Calculated properties

formula, space group, functional, result
NiAs-type MgTe, -, PBE, unit-cell volume 106.8 Å³; number of atoms in the cell 4; volume per atom 26.69 Å³
In4NSb3, "Amm2, No. 38", PBEsol, unit-cell volume (16 atoms) 460.1 Å³
LaCu2AsP, "Cmcm, No. 63", r²SCAN, unit-cell volume 357.3 Å³; number of atoms in the cell 20
Ti3Sb, "Pm-3n, No. 223", r²SCAN, unit-cell volume 140.7 Å³; number of atoms in the cell 8
SnSiO4, "Cmmm, No. 65", r²SCAN, unit-cell volume 118.6 Å³; number of formula units Z 2
Ca3MgRh4N4, "I4/mmm, No. 139", HSE06, unit-cell volume 367.6 Å³; number of atoms in the cell 24
IrPtRh4Ni2Al8, Imm2, MACE-MPA-0 (machine-learned potential), unit-cell volume 429.1 Å³; number of atoms in the cell 32
FeSi, Pm-3m, PBE, unit-cell volume (Z = 1) 21.29 Å³